monoclinic Ag2Li2MoO4 (space group C2/m, #12) was studied in GGA-PBEsol, where its unit cell volume equals 216.5 Å³ and its number of formula units Z equals 2. Within r2SCAN meta-GGA, monoclinic TlAgBe2Cl6 (space group C2/c, #15) is found to have a cell volume V of 927.6 Å³ and a number of formula units Z of 4. Within Stillinger-Weber (force field), monoclinic Cd2Zn4S3Se3 (space group Cm, #8) is found to have a unit cell volume (Z = 2) of 549.3 Å³. orthorhombic AlTiTaN4 (space group Pmc21, #26) was studied in r2SCAN meta-GGA, where its volume of the conventional unit cell equals 135.9 Å³ and its number of formula units Z equals 2. ilmenite-type ZnTiO3 (space group R-3) was studied in LAK, where its volume of the conventional unit cell (hexagonal axes) equals 319.8 Å³ and its number of formula units Z equals 6. trigonal Nb3Co2NiSi3 (space group P3m1, #156) was studied in SevenNet-l3i5 (machine-learned potential), where its conventional cell volume (Z = 1) equals 137.4 Å³. SrTeI (space group P4/nmm) was studied in r2SCAN meta-GGA, where its unit-cell volume (6 atoms) equals 214.3 Å³ and its volume per atom equals 35.72 Å³. Within r2SCAN+rVV10, trigonal NiHf2Te2 (space group P-3m1, #164) is found to have a unit-cell volume of 124.1 Å³ and a number of atoms in the cell of 5. Within SevenNet-0 (machine-learned potential), rhombohedral MgTiO3 (space group R-3c, #167) is found to have a cell volume (hexagonal axes, Z = 6) of 315.6 Å³. Within GGA-PBE, tetragonal Ga2PN (space group P-4m2, #115) is found to have a unit cell volume of 63.84 Å³ and a number of formula units Z of 1. Within PET-OMAD-S (machine-learned potential), tetragonal BaSrMg2 (space group P4/mmm, #123) is found to have a volume of the conventional unit cell of 148.5 Å³, a number of atoms in the cell of 4 and a volume per atom of 37.11 Å³. orthorhombic HfSnS4 (space group Imma, #74) was studied in GGA-PBEsol, where its volume of the unit cell (24 atoms) equals 547.7 Å³. Within MACE-MPA-0 (machine-learned potential), rhombohedral Cd6HgSe3Te4 (space group R3m, #160) is found to have a unit cell volume (hexagonal axes) of 1428 Å³ and a number of formula units Z of 3. orthorhombic BaPbTi2O6 (space group Pmm2, #25) was studied in MACE-MPA-0+D3(BJ) (machine-learned potential) (remark: doubtful: it relaxed to a cell whose proportions differ from the given one's by over 8%), where its volume of the conventional unit cell equals 129.5 Å³ and its number of atoms in the cell equals 10. PbSi4C5 (space group R3m) was studied in GGA-PBEsol, where its volume of the conventional unit cell (hexagonal axes, 30 atoms) equals 351.3 Å³. Within GGA-PBE, tetragonal RhGa3 (space group P42/mnm, #136) is found to have a conventional cell volume of 286.7 Å³ and a number of formula units Z of 4. Within DFT-LDA, tetragonal SnSiC2 (space group P-4m2, #115) is found to have a unit cell volume of 51.15 Å³ and a number of atoms in the cell of 4. orthorhombic CsCdI2Br (space group Pmmm, #47) was studied in GGA-PBEsol, where its unit cell volume (5 atoms) equals 188.4 Å³ and its volume per atom equals 37.67 Å³. trigonal CdMgSSe (space group P3m1, #156) was studied in GGA-PBE, where its volume of the unit cell equals 105.7 Å³ and its number of formula units Z equals 1. trigonal Ga4Se3S (space group P3m1, #156) was studied in PET-OMAD-S+D3(BJ) (machine-learned potential), where its unit-cell volume equals 177.3 Å³, its number of formula units Z equals 1 and its volume per atom equals 22.16 Å³. Within rev-vdW-DF2, orthorhombic CoB (space group Pnma, #62) is found to have a unit cell volume of 61.36 Å³ and a number of atoms in the cell of 8. Within revTPSS, In4P3As (space group Amm2) is found to have a cell volume of 425.4 Å³ and a number of atoms in the cell of 16. Within r2SCAN+rVV10, orthorhombic Ga2O2(SeO3) (space group Pbcm, #57) is found to have a cell volume V (Z = 4) of 442.9 Å³. Within r2SCAN meta-GGA, LiBa4W2N7 (space group P2/c) is found to have a unit cell volume of 1039 Å³ and a number of formula units Z of 4. Within r2SCAN+rVV10, triclinic HgC2O2F3 (space group P-1, #2) is found to have a volume of the unit cell (Z = 2) of 216.3 Å³. Within GGA-PBE, trigonal Co10NiCu (space group P3m1, #156) is found to have a cell volume V of 131.4 Å³ and a number of formula units Z of 1. Within SevenNet-0+D3(BJ) (machine-learned potential), tetragonal Zn2CdHgSe4 (space group I-42m, #121) is found to have a conventional cell volume of 413.0 Å³ and a number of formula units Z of 2. tetragonal RuNiAl2 (space group I4/mmm, #139) was studied in PW91, where its volume of the conventional unit cell (Z = 4) equals 207.1 Å³ and its volume per atom equals 12.95 Å³. Within mBEEF, tetragonal Ru3Pt2Ni (space group P4/mmm, #123) is found to have a unit cell volume of 79.18 Å³ and a number of atoms in the cell of 6. Within DFT-LDA, hexagonal CaCu5 (space group P6/mmm, #191) is found to have a unit cell volume (Z = 1) of 83.23 Å³. Within PBE+D3(BJ), trigonal WSSe (space group P-3m1, #164) is found to have a cell volume V of 111.7 Å³ and a number of atoms in the cell of 6. Within PBE+D3, rutile MgF2 is found to have a unit cell volume (Z = 2) of 66.78 Å³ and a volume per atom of 11.13 Å³.